crystal; symmetry; theory; theoretical smallest direct gap [eV]; theoretical band gap including spin-orbit coupling [eV]; crystal density [g/cm³]; ΔE vs. competing phases [meV atom⁻¹]
trigonal MgGeTeO₆; P-31c, #163; hybrid DFT (HSE06); 5.00; 4.89; 5.47; -10